DFT results

Calculations on Bi1 Ce2 Cs3 Se6 in C2/m with r2SCAN+rVV10 yield a total magnetic moment per formula unit of 2.00 μB.
With r2SCAN, we obtain for Ag9 Si2 Zn2 in I-43m a total magnetic moment per formula unit of 0.00 μB.
With SOGGA, we obtain for Ni1 O4 Sr3 in R-3c (remark: other calculations of this phase find no net moment) a total magnetic moment per formula unit of 2.0 μB.
Calculations on Cd1 F2 O1 Pb1 in P3m1 with r2SCAN yield a total magnetic moment per formula unit of 0.00 μB.
Calculations on F1 Lu1 Te1 in Pnma with r2SCAN+rVV10 yield a total magnetic moment per formula unit of 0.00 μB.
With r2SCAN, we obtain for Cr3 Ga1 S6 in P3m1 (remark: the magnetic order is undecided) a total magnetic moment per formula unit of 1.5 μB.
Calculations on Mn3ZnC in Pm-3m with LDA (VWN) yield a total magnetic moment per formula unit of 7.07 μB.
With r2SCAN+rVV10, we obtain for InGe2As in Pmn21 a total magnetic moment per formula unit of 0.00 μB.
With PBEsol, we obtain for Fe3 Ga1 O1 in Pm-3m (remark: another spin order may be lower) a total magnetic moment per formula unit of 5.27 μB.
Calculations on Cu1 Dy2 Ni2 in Immm with r2SCAN (remark: 4f moments left out) yield a total magnetic moment per formula unit of 0.00 μB.
Calculations on Ni2TeSe in P-6m2 with r2SCAN yield a total magnetic moment per formula unit of 0.00 μB.
With r2SCAN, we obtain for Nb2 O9 Sc1 Sr3 in P-3m1 a total magnetic moment per formula unit of 0.00 μB.
With HSE06, we obtain for Ba1 F5 N1 W1 in Pna2_1 a total magnetic moment per formula unit of 0.00 μB.
Calculations on In4 S3 Se2 in P-3m1 with PBEsol yield a total magnetic moment per formula unit of 0.00 μB.
Calculations on Ni5 Si3 Y2 in Ibam with r2SCAN (remark: the magnetic order is undecided) yield a total magnetic moment per formula unit of 0.00 μB.
Calculations on Sr3CaRu2O9 in P21/c with r2SCAN yield a total magnetic moment per formula unit of 0.00 μB.